Calculated properties

monoclinic ordered Sr0.5Ca0.5PdCd2Si in C2 by HSEsol => theoretical band gap 0.00 eV
monoclinic niobium trisulfide in P2_1/m by r2SCAN+rVV10 => theoretical density 4.21 g/cm³, decomposition energy ΔEd (compound minus competing phases) 53 meV per atom, cohesive energy per atom 4.92 eV atom⁻¹, Fermi-level density of states 0.33 per eV per atom; vs expt.: NbS3 (distorted ZrSe3 type, P-1): density = 4.143 g/cm³
Pm-3m MgAu(110) on R-3c IrF3(10-11) by r2SCAN+rVV10 with HSE06 band edges (remark: this method failed a lab check: a barrier's change between two metals on one substrate) => electron Schottky barrier 1.57 eV, hole Schottky barrier 1.66 eV
CuP2TeO8 in P21/m by r²SCAN => absolute local spin moment on Cu including SOC 0.70 μ_B
monoclinic intermetallic La3AlSn in C2/m by r²SCAN => shortest Al–Al distance 2.72 Å, nearest-neighbour bond length d(La–Al) 3.21 Å, nearest-neighbour bond length d(La–Sn) 3.32 Å
tetragonal intermetallic Ti2Pt2GaBi in I-42d, (101) face, terminated by a half layer of Pt, with TiBi beneath, from the bulk band edges by r²SCAN => surface EA 3.55 eV
monoclinic sodium mercury rhodium oxide Na3Hg2RhO6 in C2/m by r²SCAN => Bader volume averaged over Na sites 8.1 Å³, Bader volume averaged over Hg sites 18.8 Å³, Bader volume averaged over Rh sites 10.3 Å³, Bader volume averaged over O sites 13.5 Å³
hexagonal BaHfSi3O9 in P-6c2, point defect V_Si by HSE06 => (2+/0) level relative to the valence band maximum 1.52 eV, (2+/0) level's depth below the conduction band minimum 4.95 eV, (0/-) level relative to the valence band maximum 2.50 eV, (0/-) level's depth below the conduction band minimum 3.97 eV, (-/2-) level relative to the valence band maximum 3.08 eV, (-/2-) level's depth below the conduction band minimum 3.40 eV
monoclinic lithium cobalt titanium selenide LiCoTiSe3 in P2_1/m by HSE06 => theoretical band gap 0.80 eV
alpha-krypton difluoride, P = 2 GPa by HSE06+D3 => lowest zone-centre optic mode frequency (negative when imaginary) 155.9 cm^-1
tetragonal intermetallic Mn3Pd4Sn in I4/mmm by r2SCAN+SOC => magnetocrystalline anisotropy constant -0.54 MJ/m³, magnetocrystalline anisotropy (MCA) -0.14 meV per magnetic atom, μ₀M_spin 0.43 T
hexagonal tantalum iridium boride Ta7Ir6B8 in P6/m by r²SCAN => Δa/a0 in percent at a ΔV/V0 of 1% 0.27, Δc/c (%) per 1% ΔV/V 0.46